Computed values

[DFT (r2SCAN)] ZrBiSr2O6 (P2_1/c, monoclinic): quadrupole coupling size (Bi) = 36.5 MHz, highest NQR line (Bi) = 5.61 MHz, field gradient Vzz (Zr) = 1.38 ×10²¹ V/m², field gradient's asymmetry (Zr) = 0.49, quadrupole coupling size (Zr) = 5.89 MHz, highest NQR line (Zr) = 1.69 MHz
[DFT (r2SCAN)] CuMnTe3 (P-1): quadrupole coupling size (Mn) = 9.36 MHz, highest NQR line (Mn) = 2.64 MHz
[DFT (r2SCAN)] BaCaAg10 (Pmmm): quadrupole coupling size (Ca) = 2.25 MHz, highest NQR line (Ca) = 0.482 MHz
[DFT (r2SCAN)] BiCu2Pd5Sr2 (P4/mbm, tetragonal): quadrupole coupling size (Cu) = 32.5 MHz, highest NQR line (Cu) = 16.8 MHz, field gradient Vzz (Bi) = 31.8 ×10²¹ V/m², field gradient's asymmetry (Bi) = 0.00, quadrupole coupling size (Bi) = 324 MHz, highest NQR line (Bi) = 54.1 MHz
[DFT (r2SCAN)] ZrHf2ScAs4 (P2/m, monoclinic): quadrupole coupling size (Zr) = 4.11 MHz, highest NQR line (Zr) = 1.13 MHz
[r2SCAN+rVV10] WRbCsS4 (P2_1/m, monoclinic): quadrupole coupling size (Rb) = 9.09 MHz, highest NQR line (Rb) = 5.19 MHz, field gradient Vzz (W) = -2.46 ×10²¹ V/m², field gradient's asymmetry (W) = 0.28
[DFT (r2SCAN)] KVO2(IO3)2·H2O (P2_12_12_1, orthorhombic): quadrupole coupling size (V) = 8.55 MHz, highest NQR line (V) = 1.73 MHz
[r2SCAN+rVV10] PuZnRbTe3 (Cmcm, orthorhombic): quadrupole coupling size (Zn) = 9.22 MHz, highest NQR line (Zn) = 2.66 MHz
[DFT (r2SCAN)] Zr2Zn2C (R-3m): quadrupole coupling size (Zn) = 10.5 MHz, highest NQR line (Zn) = 3.15 MHz, field gradient Vzz (C) = 0.43 ×10²¹ V/m², field gradient's asymmetry (C) = 0.00
[DFT (r2SCAN)] RhTeS2 (R-3m, rhombohedral): quadrupole coupling size (S) = 5.86 MHz, highest NQR line (S) = 2.93 MHz
[DFT (r2SCAN)] In3ZnPd4Sr2 (P-4m2, tetragonal): quadrupole coupling size (Zn) = 13.0 MHz, highest NQR line (Zn) = 3.91 MHz
[DFT (r2SCAN)] ordered Hf0.5Ti0.5AgGe2 (P4mm, tetragonal): quadrupole coupling size (Ti) = 3.11 MHz, highest NQR line (Ti) = 0.666 MHz, field gradient Vzz (Ag) = 1.52 ×10²¹ V/m², field gradient's asymmetry (Ag) = 0.76